{"compound": "Al1 Ga1 N2", "space_group": "P3m1", "method": "SevenNet-0 (machine-learned potential)", "conventional cell volume [Å³]": 44.65, "number of formula units Z": 1, "volume per atom [Å³]": 11.16}
{"compound": "S5 Se1 Ta2 W1", "space_group": "Cm", "method": "r2SCAN+rVV10", "unit cell volume [Å³]": 349.4, "number of atoms in the cell": 18}
{"compound": "Ru6 Sc1 Zr5", "space_group": "Cmmm", "method": "r2SCAN meta-GGA", "unit cell volume (24 atoms) [Å³]": 411.8}
{"compound": "Ge1 Sr2 Te1", "space_group": "Cmcm", "method": "r2SCAN meta-GGA", "unit-cell volume [Å³]": 538.4, "number of atoms in the cell": 16}
{"compound": "Ga2 In5 N8 Sb1", "space_group": "P3m1", "method": "MACE-MPA-0 (machine-learned potential)", "volume of the conventional unit cell (16 atoms) [Å³]": 248.1}
{"compound": "Hg1 Pd2 Pt1", "space_group": "C2/m", "method": "MACE-MPA-0 (machine-learned potential)", "unit cell volume (Z = 2) [Å³]": 133.6}
{"compound": "Cd1 S2 Sn1", "space_group": "P4/mmm", "method": "DFT (PBE)", "conventional cell volume [Å³]": 90.61, "number of atoms in the cell": 4, "volume per atom [Å³]": 22.65}
{"compound": "Mg3MnO4", "space_group": "Pm-3m", "method": "r2SCAN+rVV10", "cell volume V [Å³]": 77.28, "number of atoms in the cell": 8}